## Y₆As₃P₂Te (No. 12)
r2SCAN meta-GGA results
plasma frequency ωp: 3.17 eV
RMS Fermi velocity: 7.51 ×10⁵ m/s
interconnect figure of merit ρλ: 38.0 ×10⁻¹⁶ Ω m²
lowest plasma frequency ωp: 2.73 eV
highest plasma frequency ωp in any direction: 3.51 eV
product of resistivity and electron mean free path along the most favourable axis: 32.2 ×10⁻¹⁶ Ω m²

## La₂OC₂N₄ (No. 15)
r2SCAN meta-GGA results
valence-band separation Ev1 − Ev2: 0.00 eV

## K4(H2P2O7)2·H2O (C2/c), O vacancy, site 4e at 0 0.5 0.25
r²SCAN with HSE06 band edges results
remark: further charges may be stable
charge-state transition level (0/+2) referenced to the VBM: 2.54 eV
charge-state transition level (0/+2) under the CBM: 4.58 eV

## L21 AlFeCo₂, -3.6% uniaxial deformation along [001], cell otherwise fixed
r2SCAN meta-GGA results
mean NN distance: 2.421 Å
shortest Al nearest-neighbour distance: 2.421 Å
longest Al bond length in the first coordination shell: 2.421 Å

## C14H12ClCoN11 (P21)
r²SCAN+rVV10 results
elastic constant C46: 2.4 GPa

## C₂N₂O₆S₂ (No. 15), pressurized to 6 GPa
HSE06+D3(BJ) results
computed Eg (direct): 5.291 eV

## K₂Mn(SeO₄)₂·2H₂O (No. 2)
r²SCAN+U results
elastic constant C24: 8.2 GPa
elastic constant C25: -0.3 GPa
elastic constant C26: 0.5 GPa
elastic constant C34: 6.1 GPa
elastic constant C35: -2.6 GPa
elastic constant C36: -0.2 GPa

## cotunnite HfO2 (Pnma)
DSH results
computed widest DOS gap near the Fermi level EF: 5.563 eV
computed ε(lowest unoccupied) − ε(highest occupied): 5.563 eV
experiment: HfO2 (phase not stated): band gap = 5.65 eV (300 K)

## AlGaN₂ (110) (Pmc2₁) [wurtzite (10-10)] deposited on SnSe (100) (Pnma)
r²SCAN+rVV10 results
work per unit area to separate the interface into two free surfaces: 1.00 J m⁻²
minimum interfacial distance: 2.22 Å
interfacial dipole shift: 0.0976 eV

## Hf (0001) (P6₃/mmc) deposited on ThOTe (001) (P4/nmm)
r²SCAN+rVV10 results
remark: this method failed a lab check: work of separation
work per unit area to separate the interface into two free surfaces: 1.54 J m⁻²

## RhYb (No. 221)
r2SCAN meta-GGA results
highest phonon frequency ω_max: 149 cm-1
mean phonon frequency: 108 cm-1
Debye temp. (from avg. phonon frequency): 207 K
largest phonon band gap: 0 cm-1
phonon zero-point energy EZP: 20.1 meV/atom
cv at 298 K: 0.176 J g⁻¹ K⁻¹

## Sn₂NiAuPd (No. 156), +0.5% biaxial strain parallel to (101̄0)
DFT (PBEsol) results
lowest optical phonon frequency at Γ (imaginary shown as negative): 59.92 cm-1